Calculated properties

When TbMgSb [P4/nmm] is calculated with r2SCAN+rVV10 (remark: 4f levels left out), the calculated E_g is 0.0 eV.
We ran DFT-r2SCAN on trigonal ScPd₂AuZn₂ [#164] and found that its real permittivity ε′ at 633 nm is -5.0 and its optical dielectric constant (imaginary part, 633 nm) is 8.8.
We ran r2SCAN+U+rVV10 on SnMoO2 [P2/c] and found that its Fermi-level DOS including spin-orbit effects is 0.13 per eV per atom.
When tetragonal Ti₃Fe₂Pd [#123] (+3% biaxial strain in the (001) plane) is calculated with vdW-DF, the density of states N(E) averaged over approximately E_F ± 0.2 eV is 0.907 states/eV per atom.
We ran DFT-r2SCAN on tetragonal Pt₃PdCo₄ [#99] and found that its calculated E_g is 0.0 eV.
When mu-Nb₆Co₇ [#166] (at 600 K) is calculated with DFT-r2SCAN, the third-order force as a percentage of the second-order force for classical thermal displacements is 17, the four-phonon percentage of the total scattering rate of heat-carrying phonons is 10 and the coherence contribution to lattice thermal conductivity in percent is 6.
When hexagonal LaAuCd [#189] is calculated with DFT-r2SCAN, the mass density is 9.84 g/cm^3, the formation energy with respect to competing phases is -29 meV/atom, the cohesive energy of the solid is 3.54 eV atom⁻¹ and the DOS at the Fermi level is 0.81 per eV per atom.
We ran r2SCAN+rVV10 on tetragonal Ag₄ZrSe₄ [#121] (remark: without LO-TO splitting) and found that its highest-frequency Γ mode without LO–TO splitting is 269 cm-1.